First-principles data

We ran r2SCAN+rVV10 on α-Zn₂SiO₄(112̄0) covered by rhombohedral Bi(011̄2) (remark: this method failed a lab check: work of separation) and found that its work of separation is 0.63 J/m².
We ran r2SCAN+rVV10 on a film of Pd(111) on aluminium diboride-type ScB₂(101̄1) (remark: this method failed its lab check) and found that its work of separation is 3.97 J/m², its work of adhesion (at most twice the metal's surface energy) is 3.78 J/m² and its contact angle is 0 degrees.
We ran r2SCAN+rVV10 on hexagonal WSe₂(0001) covered by orthorhombic SrCaSn(001) and found that its work of separation is 0.578 J/m², its shortest distance across is 3.02 Å and its interface dipole is -1.34 eV.
When hexagonal BN(0001) covered by trigonal SrMg₂N₂(101̄1) is calculated with r2SCAN+rVV10, the work of separation is 0.342 J/m², the shortest distance across is 2.82 Å and the interface dipole is 0.522 eV.